First-principles data

We ran PBE on BaTeO2F2 (space group P3121) and found that its volume of the conventional unit cell (18 atoms) is 344.3 Å³.